Simulation summary

We ran HSE06 on CsNaMg2Sb2 (space group #164) and found that its minimum optical phonon frequency ω_min at the Γ point (imaginary modes negative) is 45.55 cm^-1.
We ran AM05 on famatinite (Cu3SbS4) (under uniaxial strain of +2% in the [100] direction) and found that its minimum optical phonon frequency ω_min at the Γ point (imaginary modes negative) is 71.06 cm^-1.
We ran r2SCAN on K3AlP2 (space group Ibam) and found that its minimum optical phonon frequency ω_min at the Γ point (imaginary modes negative) is 67.30 cm^-1.
When In4Ga3As7 (space group #160) is calculated with r2SCAN, the minimum optical phonon frequency ω_min at the Γ point (imaginary modes negative) is 27.73 cm^-1, the average lattice thermal conductivity at 300 K is 14.45 W m⁻¹ K⁻¹, the phonon thermal conductivity perpendicular to the c-axis at 300 K is 15.71 W m⁻¹ K⁻¹, the c-axis lattice thermal conductivity at 300 K is 11.91 W m⁻¹ K⁻¹ and the direction-averaged lattice contribution to the thermal conductivity at 300 K with every element isotopically pure is 14.53 W m⁻¹ K⁻¹.
We ran PBEsol on ordered PbGe0.5Si3.5 (space group #44) and found that its minimum optical phonon frequency ω_min at the Γ point (imaginary modes negative) is 32.85 cm^-1, its average lattice thermal conductivity at 300 K is 15.61 W m⁻¹ K⁻¹ and its direction-averaged lattice contribution to the thermal conductivity at 300 K with every element isotopically pure is 16.06 W m⁻¹ K⁻¹.
When AuVO3 (space group Cm) is calculated with r2SCAN, the minimum optical phonon frequency ω_min at the Γ point (imaginary modes negative) is 108.0 cm^-1, the mean clamped-ion dielectric constant is 5.784 and the directionally averaged long-wavelength refractive index is 2.405.
We ran PBEsol on MnP-type platinum monogermanide (space group #62) (+3% equibiaxial strain in (001)) and found that its minimum optical phonon frequency ω_min at the Γ point (imaginary modes negative) is 25.19 cm^-1.
We ran r2SCAN on NbNiCo4 (space group #216) (constrained to the NbRhCo4 lattice) (remark: doubtful) and found that its minimum optical phonon frequency ω_min at the Γ point (imaginary modes negative) is 96.59 cm^-1.